We ran r2SCAN on KBaHg2Sn2 (space group P-3m1) and found that its cell volume V (Z = 1) is 205.9 Å³. We ran r²SCAN+SOC on Mg5In (space group Amm2) and found that its cell volume V (Z = 2) is 270.9 Å³ and its volume per atom is 22.58 Å³. When BaPt4B4 (space group I4/m) is calculated with r2SCAN, the cell volume V (Z = 2) is 255.2 Å³ and the volume per atom is 14.18 Å³. We ran PBEsol on Cu3Au-type LiAu3 and found that its cell volume V is 63.16 Å³, its number of formula units Z is 1 and its volume per atom is 15.79 Å³. We ran r2SCAN on CoPd3 (space group P6_3/mmc) and found that its cell volume V (Z = 2) is 114.0 Å³ and its volume per atom is 14.25 Å³. We ran r2SCAN on InB5P2Sb4 (space group P3m1) and found that its cell volume V (12 atoms) is 218.6 Å³. When Ni (space group Fm-3m) is calculated with vdW-DF-cx, the cell volume V (4 atoms) is 41.88 Å³. We ran PET-OMAD-S (machine-learned potential) on Ca3Hg2AsP3 (space group Cm) and found that its cell volume V (Z = 2) is 392.5 Å³ and its volume per atom is 21.81 Å³. We ran PBE+D3(BJ) on TaTiS2Se2 (space group P3m1) and found that its cell volume V (6 atoms) is 119.9 Å³. We ran PBEsol on Sc6Ni2Ru3 (space group Immm) and found that its cell volume V is 370.9 Å³, its number of atoms in the cell is 22 and its volume per atom is 16.86 Å³. We ran PBEsol on Cd2InGa3O8 (space group R-3m) and found that its cell volume V (hexagonal axes) is 506.6 Å³, its number of formula units Z is 3 and its volume per atom is 12.06 Å³. We ran r2SCAN on Sr5Si2N6 (space group C2/c) and found that its cell volume V (Z = 4) is 862.7 Å³.